{"compound": "LiNiVO4", "space_group": "Imma", "method": "Boltzmann equation in r²SCAN+U", "coherence fraction κC/κL at room temperature (r2SCAN+U, BTE) [%]": 5.49, "mean fractional linewidth ⟨Γ/ω⟩ at room temperature from the r2SCAN+U phonon Boltzmann equation [%]": 2.49}
{"compound": "Ag6Zn7 (01-12) surface", "space_group": "R-3m", "method": "DFT (r2SCAN)", "work function [eV]": 4.44}